## zinc oxide (11-20)/silicon(100) stack
r2SCAN+rVV10 with HSE06 band edges results
hole barrier from the film into the substrate: -2.11 eV
electron barrier from the substrate into the film: -0.71 eV
experimental value: the interface of ZnO with Si: valence band offset = 3.37 eV (Si's edge is the higher, film, B-doped hydrogenated microcrystalline Si on Al-doped ZnO, corrected for band bending, hard X-ray photoelectron spectroscopy)